Simulation summary

formula & space group & functional & result \\
\hline
Na$_{13}$C$_{4}$F$_{12}$ & P4/mmm & DFT (r2SCAN) & unit cell volume 810.3 Å³; number of formula units Z 2 \\
L12 TiPd$_{3}$ & - & EAM (force field) & unit cell volume (4 atoms) 62.91 Å³; volume per atom 15.73 Å³ \\
wurtzite InN & P63mc & DFT (PBE) & conventional cell volume 64.27 Å³; number of atoms in the cell 4 \\
Ca$_{2}$AgTcO$_{6}$ & P2$_{1}$/c & DFT (r2SCAN) & conventional cell volume (20 atoms) 250.6 Å³ \\